Calculated properties

At the DFT (PBEsol) level, MgSrNF (R3m) shows a unit-cell volume (hexagonal axes) of 211.6 Å³ and a number of atoms in the cell of 12.
At the r2SCAN meta-GGA level, cesium barium iodide (Cs₂BaI₄) (I4̄2d) shows a unit-cell volume of 1364 Å³, a number of atoms in the cell of 28 and a volume per atom of 48.71 Å³.
At the DFT (PBEsol) level, Ge₃SiO₈ (P2/m) shows a unit-cell volume of 108.3 Å³ and a number of formula units Z of 1.
According to HSE06 hybrid DFT, rock-salt PbTe has a unit-cell volume (8 atoms) of 276.8 Å³.
At the DFT-LDA level, potassium silver fluoride (KAgF₂) (R3̄m) shows a unit-cell volume (hexagonal axes) of 218.4 Å³ and a number of formula units Z of 3.
At the HSE06 hybrid DFT level, ilmenite-type ZnGeO3 (R-3) shows a unit-cell volume (hexagonal axes) of 296.4 Å³, a number of atoms in the cell of 30 and a volume per atom of 9.880 Å³.
According to r2SCAN+D3(BJ), tantalum tungsten oxide (Ta₂W₂O₁₁) (R3̄m) has a unit-cell volume (hexagonal axes) of 694.9 Å³ and a number of formula units Z of 3.
According to r2SCAN meta-GGA, Li5Ga4 (P-3m1) has a unit-cell volume (9 atoms) of 133.0 Å³.
At the r2SCAN+rVV10 level, Ti(SeO₃)₂ (P3) shows a unit-cell volume (Z = 1) of 119.0 Å³.
According to PET-OMat-S (machine-learned potential), intermetallic Ni₂CuIn (I4/mmm) has a unit-cell volume (Z = 2) of 106.3 Å³.
According to DFT (PBEsol), intermetallic Ta₅AgIn₄ (P4/mmm) has a unit-cell volume of 184.8 Å³, a number of atoms in the cell of 10 and a volume per atom of 18.48 Å³.
According to DFT (PBEsol), erbium titanium silicide (ErTiSi) (P4/nmm) has a unit-cell volume (Z = 2) of 119.4 Å³.